Simulation summary

When BaLaON [Pca2<sub>1</sub>, #29] (T = 600 K) is calculated with r2SCAN, the median heat-carrier speed in the least thermally conductive direction is 1.5 km s⁻¹ and the median heat-carrier lifetime in the least thermally conductive direction is 7.2 ps.
When calcium diselenite [Pbcn, #60] (T = 300 K) is calculated with r2SCAN, the grain-interior phonon thermal conductivity parallel to b at 100 nm grain size is 0.76 W m-1 K-1.